Computed values

Formula  Symmetry  Theory  Result
orthorhombic AlMg2NaSe4  Pmn21, no. 31  r2SCAN  cell volume V 423.8 Å³; number of formula units Z 2; volume per atom 26.49 Å³
Al5PAs4  R3m  PBEsol  cell volume V (hexagonal axes) 670.3 Å³; number of formula units Z 3; volume per atom 22.34 Å³
monoclinic Mo2WTa  C2/m, no. 12  r2SCAN  cell volume V 129.6 Å³; number of atoms in the cell 8; volume per atom 16.20 Å³
PtTe2  P-3m1  LDA  unit-cell volume 70.47 Å³; number of formula units Z 1
C8H11N4NaO8  P-1  r2SCAN+rVV10  unit cell volume (Z = 2) 577.3 Å³
LaPS  Pnma  PBEsol  unit cell volume 533.7 Å³; number of atoms in the cell 24; volume per atom 22.24 Å³
monoclinic ZnNa4Br6  Cc, no. 9  r2SCAN+rVV10  conventional cell volume 1326 Å³; number of atoms in the cell 44; volume per atom 30.13 Å³
orthorhombic TiHf3O8  Amm2, no. 38  PET-OMat-S (machine-learned potential)  unit cell volume 264.5 Å³; number of formula units Z 2
melilite-type ZnCa2Ge2O7  -  r2SCAN+rVV10  volume of the conventional unit cell (24 atoms) 322.3 Å³
Gd3Ga5O12  Ia-3d  PBEsol  volume of the unit cell (Z = 8) 1883 Å³
RbIr(PO4)2  R-3  r2SCAN  conventional cell volume (hexagonal axes, 36 atoms) 519.5 Å³; volume per atom 14.43 Å³
monoclinic NbTaO5  Cm, no. 8  r2SCAN  volume of the unit cell 242.2 Å³; number of atoms in the cell 14
BaAu5  P6/mmm  r2SCAN  unit cell volume 133.5 Å³; number of atoms in the cell 6
Ta6WMo  I4/mmm  r2SCAN  unit cell volume 278.0 Å³; number of atoms in the cell 16
monoclinic Mn2Ca2C2N  C2/m, no. 12  r2SCAN  unit cell volume 189.4 Å³; number of formula units Z 2
δ′-Ti2N  -  HSE12s  conventional cell volume 147.2 Å³; number of atoms in the cell 12
orthorhombic VIn2O5  Cmcm, no. 63  r2SCAN+U  cell volume 420.8 Å³; number of formula units Z 4
ScTaP2Cl2  R-3m  PBE  unit cell volume (hexagonal axes, Z = 3) 342.7 Å³; volume per atom 19.04 Å³
monoclinic NbSc2  C2/m, no. 12  r2SCAN  cell volume (Z = 4) 262.8 Å³
orthorhombic Zn2Au3Ba  Cmcm, no. 63  r2SCAN  volume of the conventional unit cell 520.3 Å³; number of formula units Z 4
rhombohedral B6P  R-3m, no. 166  r2SCAN+rVV10  unit-cell volume (hexagonal axes) 365.0 Å³; number of atoms in the cell 42; volume per atom 8.690 Å³
orthorhombic Mg3NAs  Pnma, no. 62  PBEsol  volume of the unit cell 297.7 Å³; number of formula units Z 4
tetragonal Mn8Ge  I4/mmm, no. 139  HSE06  unit cell volume 191.4 Å³; number of formula units Z 2
rhombohedral Sb2Te3  R-3m, no. 166  PBE+D3(BJ)  unit cell volume (hexagonal axes) 471.7 Å³; number of formula units Z 3
monoclinic GaNiO3  P21/m, no. 11  r2SCAN+U  unit cell volume (Z = 16) 856.8 Å³
ZrTi6Sn4  R-3m  r2SCAN  cell volume (hexagonal axes) 643.5 Å³; number of atoms in the cell 33; volume per atom 19.50 Å³
NbP2  C2/m  r2SCAN  unit cell volume (12 atoms) 193.1 Å³; volume per atom 16.09 Å³
Ba3GeTe4  Pmn21  r2SCAN+rVV10  volume of the conventional unit cell (16 atoms) 655.4 Å³
rock-salt LiI  -  MACE-MPA-0 (machine-learned potential)  unit cell volume (Z = 4) 221.6 Å³
1T-PtS2  -  HSE06+D3(BJ)  unit-cell volume (Z = 1) 50.74 Å³
ferroelectric LiNbO3  R3c  HSE06+D3  conventional cell volume (hexagonal axes) 304.8 Å³; number of atoms in the cell 30; volume per atom 10.16 Å³
MnP-type PdSi  Pnma, no. 62  r2SCAN+SOC  volume of the unit cell 118.1 Å³; number of formula units Z 4